| Crystal | Space group | Method | Hull distance [meV atom⁻¹] | Cohesive energy (E_coh) [eV atom⁻¹] | N(EF) [per eV per atom] | Band-structure Sommerfeld coefficient γ_band [mJ/(mol K²)] | Calculated density [g/cm³] |
|---|---|---|---|---|---|---|---|
| Ni₇Pd₂As₂ (nickel palladium arsenide) | P1̄ | r2SCAN | 115 | 4.31 | 0.69 | 18.0 | 9.57 |